First-principles data

Formula & Symmetry & Functional & Result \\
\hline
rhombohedral ordered Sn0.8Ge0.2Te & R-3m, rhombohedral & r2SCAN+rVV10 & C11 91.7 GPa; C12 17.1 GPa; C13 34.1 GPa; C33 75.8 GPa; C44 54.2 GPa; C14 23.8 GPa \\
cubic PtSbP & P213, cubic & r2SCAN shifted to the HSE06 gap & refractive index n (λ → ∞) 4.62; optical permittivity ε_opt 21.4; refractive index at 589 nm 5.66; direct absorption onset at α = 1 μm⁻¹ 1.20 eV; calculated excess of the optical onset over the energy gap 0.48 eV; direct absorption onset at α = 10 μm⁻¹ 1.42 eV \\